First-principles data

Crystal & Symmetry & System & Functional & Result \\
\hline
MgPSe2S & #12 & - & r2SCAN+rVV10 & field gradient Vzz (Se) 46.7 ×10²¹ V/m²; field gradient's asymmetry (Se) 0.11; field gradient Vzz (S) 18.8 ×10²¹ V/m²; field gradient's asymmetry (S) 0.06; quadrupole coupling size (S) 31.6 MHz; highest NQR line (S) 15.8 MHz \\
LaZn2 & #74 & +0.75% biaxial strain in the (010) plane & PET-MAD-S 1.6 (machine-learned potential) & energy relative to the unstrained cell 0.558 meV/atom; mean in-plane stress, positive in tension 0.543 GPa \\
SrCuAlSe3 & #11 & - & r2SCAN & energy above hull 95 meV/atom; cohesive energy 4.01 eV/atom; density 5.16 g/cm³ \\
Sc3Rh4Cu & #166 & - & r2SCAN & absorption of a small sphere in water (400 to 700 nm) 17 μm²/μm³; absorption of a small sphere in water (700 to 1350 nm) 4.7 μm²/μm³ \\